First-principles data

Compound & Symmetry & System & Theory & Calculated absorber band gap in the cell [eV] \\
\hline
BeGeAs2 & I-42d & - & HSE06, with r2SCAN's spin-orbit correction & 1.18 \\
GaAlTeSe2 & Cc & light: lamp, lifetime: 1, gap: HSE06, bands: semilocal & HSE06, with r2SCAN's spin-orbit correction & 1.77 \\
PtGeSe & Pca2_1 & - & HSE06, with r2SCAN's spin-orbit correction & 0.91 \\